DFT results

compound	space group	system	method	remark	result	lab value
Zr2ZnAl	Pmmm	-	RPA@r²SCAN	-	formation energy per atom -0.36 eV/atom	-
Pt5InBi	#123	-	r²SCAN	-	DOS(EF) (with SOC) 0.28 per eV per atom	-
AcP	#225	temperature: 600, bands: hse06, carriers: electrons, doping: 19	phonons at Γ and the response to a field (r²SCAN)	-	ε_static as supplied to AMSET 45.0; effective energy of the polar optical phonons 32 meV	-
Sn2GeSiO8	#65	-	r²SCAN	without LO-TO splitting	highest-frequency Γ mode without LO–TO splitting 834 cm⁻¹	-
KPbBrF2	Cmcm	-	r²SCAN shifted to the HSE06 gap	-	real part of the refractive index for E ∥ a at 589 nm 1.86; index of refraction along b at a wavelength of 589 nm 1.82; refractive index along the c axis at 589 nm 1.86	-
Mg2In2SeS4	#164	-	r²SCAN and r²SCAN+rVV10	-	electronic contribution to the dielectric constant 5.53; ε0 − ε∞ 5.35; RI 2.35; double refraction 0.052; electronic zero-frequency reflectivity R(0) 0.163; optical polarizability 29.6 Å³ per formula unit	-
V6CoPt	#200	-	r²SCAN	-	d ln M/d ln V 5.06; bulk modulus of elasticity 223 GPa	-
Ag12Au3Sn	#123	-	r²SCAN	-	K0 106 GPa	-
PbTe3	#229	-	r²SCAN+rVV10	-	interband part of Im ε(ω) at a photon energy of 3 eV 8.3; interband part of Im ε(ω) at a photon energy of 5 eV 1.5	-
CuPo	#216	-	PET-MAD-S 1.6 (machine-learned potential)	-	vL (polycrystal) 3.006 km s⁻¹; polycrystalline transverse sound velocity 1.128 km s⁻¹; elastic Debye temperature θD 126.3 K	-
Cd2Os(CN)6	#162	n-type carriers	r²SCAN with spin–orbit coupling	-	Seebeck coefficient at 900 K and a carrier concentration of 1e+18 cm⁻³ -656 μV K⁻¹; Seebeck coefficient at 900 K and a carrier concentration of 1e+19 cm⁻³ -460 μV K⁻¹; Seebeck coefficient at 900 K and a carrier concentration of 1e+20 cm⁻³ -276 μV K⁻¹; Seebeck coefficient at 900 K and a carrier concentration of 1e+21 cm⁻³ -139 μV K⁻¹	-
Ca6Au2S	#14	-	r²SCAN	-	electronic density of states at the Fermi level N(EF) 0.64 per eV per atom	-
Rb2NaRhI6	#164	-	LDA	doubtful	static k value 8.6	-
NiAs-type NiTe	-	-	r²SCAN	-	K0 54 GPa	bulk modulus = 103 GPa
RbLi2InBr5Cl	P1	at 1 GPa	HSE06	-	calculated min. direct gap 4.253 eV	-
CaSn4Te5	#71	positive charge carriers (holes)	r²SCAN with spin–orbit coupling	The undoped crystal's own electrons and holes change the coefficient by 10 μV/K or more up to 10¹⁸ per cm³ at 600 K and up to 10¹⁹ at 900 K, and the second set's often at heavier doping and lower temperature too. Those values hang on the gap, and on giving electrons and holes the same relaxation time. r2SCAN usually makes a gap too narrow. HSE06 gives these bands a gap of 0.40 eV	Seebeck coefficient at 600 K and a carrier concentration of 1e+18 cm⁻³ 248 μV K⁻¹; Seebeck coefficient at 600 K and a carrier concentration of 1e+19 cm⁻³ 216 μV K⁻¹; Seebeck coefficient at 600 K and a carrier concentration of 1e+20 cm⁻³ 148 μV K⁻¹; Seebeck coefficient at 600 K and a carrier concentration of 1e+21 cm⁻³ 56 μV K⁻¹	-
amorphous La0.6Hf0.4O1.7	-	-	r²SCAN with HSE06's shift	a learned potential made the glass	calculated optical gap E_opt from Tauc extrapolation 5.227 eV; n(633 nm) 2.056	-
Ba2MgAu	#38	-	r²SCAN	-	interband part of Im ε(ω) at a photon energy of 0.5 eV 77; interband part of Im ε(ω) at a photon energy of 0.75 eV 53; interband part of Im ε(ω) at a photon energy of 1 eV 31; interband part of Im ε(ω) at a photon energy of 1.25 eV 27; interband part of Im ε(ω) at a photon energy of 1.5 eV 17; interband part of Im ε(ω) at a photon energy of 2 eV 5.8	-
Cu3POSe3	#8	-	HSE06 with spin–orbit coupling	-	Seebeck coefficient S of the undoped material in its most conductive direction at 600 K -440 μV K⁻¹; Seebeck coefficient S of the undoped material in its most conductive direction at 900 K -298 μV K⁻¹; Seebeck coefficient S of the undoped material at 600 K along the axis of second-highest conductivity -757 μV K⁻¹; Seebeck coefficient S of the undoped material at 900 K along the axis of second-highest conductivity -515 μV K⁻¹; Seebeck coeff. (intrinsic, 3rd most conductive direction, 900 K) 176 μV K⁻¹	-
NiPt2Se6	C2/m	-	r²SCAN+rVV10	-	nickel electric field gradient (Vzz) 1.34 ×10²¹ V/m²; asymmetry parameter of the electric field gradient at Ni 0.92; magnitude of the Ni quadrupole coupling constant 5.25 MHz; maximum nickel nuclear quadrupole resonance (NQR) frequency 2.97 MHz	-
Be3(PO4)2·2H2O	#15	-	r²SCAN	-	Be RMS displacement per axis at 298 K 0.087 Å; H RMS displacement per axis at 298 K 0.194 Å; P RMS displacement per axis at 298 K 0.071 Å; O RMS displacement per axis at 298 K 0.100 Å	-
C2H10AlB5N2O10	#7	-	r²SCAN+rVV10	-	second-order elastic constant C11 153 GPa; second-order elastic constant C12 24.3 GPa; second-order elastic constant C13 37.4 GPa; second-order elastic constant C22 37.7 GPa; second-order elastic constant C23 25.8 GPa; second-order elastic constant C33 51.3 GPa	-
MgHfRh2	#123	-	r²SCAN	-	Hf 5d partial density of states at the Fermi level per eV per Hf atom 0.17; Rh 4d partial density of states at the Fermi level per eV per Rh atom 0.069	-
Sn2MoO6	#65	-	HSE06	-	calculated minimum direct band gap 1.90 eV; calculated band gap in the presence of spin-orbit coupling 1.86 eV; density 6.71 g/cc	-
Pt2CuIn	Pmmm	-	r²SCAN	-	density 15.31 g/cc; average nearest-neighbour interatomic distance 2.727 Å; unit cell dimension a 2.941 Å; unit cell dimension b 3.639 Å; lattice constant c 5.763 Å; min. NN distance for Pt 2.705 Å	-
Ag2BeGeSe4	I-4	holes	HSE06 with spin–orbit coupling	-	Seebeck coefficient at 900 K and a carrier concentration of 1e+18 cm⁻³ 719 μV K⁻¹; Seebeck coefficient at 900 K and a carrier concentration of 1e+19 cm⁻³ 522 μV K⁻¹; Seebeck coefficient at 900 K and a carrier concentration of 1e+20 cm⁻³ 331 μV K⁻¹; Seebeck coefficient at 900 K and a carrier concentration of 1e+21 cm⁻³ 165 μV K⁻¹	-
HfSn3O8	#1	on the lattice of HfZr3O8	LDA	-	calculated min. direct gap 2.303 eV	-
BaIr2F12	#2	-	r²SCAN+rVV10	-	hull distance 0.0 meV per atom; E_coh per atom 4.11 eV/atom; density 6.11 g/cc; heat of formation with spin-orbit effects included -2.258 eV/atom	-
Ba2CaS3	#164	positive charge carriers (holes)	HSE06 with spin–orbit coupling	-	Seebeck coefficient at 300 K and a carrier concentration of 1e+18 cm⁻³ 510 μV K⁻¹; Seebeck coefficient at 300 K and a carrier concentration of 1e+19 cm⁻³ 320 μV K⁻¹; Seebeck coefficient at 300 K and a carrier concentration of 1e+20 cm⁻³ 168 μV K⁻¹; Seebeck coefficient at 300 K and a carrier concentration of 1e+21 cm⁻³ 69 μV K⁻¹	-
(20-21) NiPtPb2 surface	#164	no spin	r²SCAN	-	surface energy γ 0.92 J m⁻²	-
C14H17ClN2OS2	#2	-	HSE06	-	calculated energy band gap 4.01 eV	-
monolayer MoS2 on CoSi2(110)	-	-	r²SCAN+rVV10	-	ideal work of separation (unrelaxed) 0.569 J m⁻²; interlayer distance 2.51 Å; work function Φ of the contact 5.01 eV; change in vacuum level upon adsorption of the 2D material -0.231 eV	-